Simulation summary

Li3ScP2 (Ia-3), spin-restricted by r2SCAN meta-GGA -> E_f -1.07 eV/atom
KPO2F2 (Pnma) by HSE06 hybrid DFT -> calculated direct band gap 7.42 eV, calculated band gap with SOC 7.38 eV
Li6H5F (C2/m) by r2SCAN meta-GGA -> NN Li–F separation 1.99 angstrom, NN Li–H separation 2.00 angstrom
Zr3MnIr2 (P4/mmm) by r2SCAN meta-GGA -> mean Bader atomic volume of zirconium 14.1 Å³, mean Bader atomic volume of manganese 19.4 Å³, mean Bader atomic volume of iridium 23.5 Å³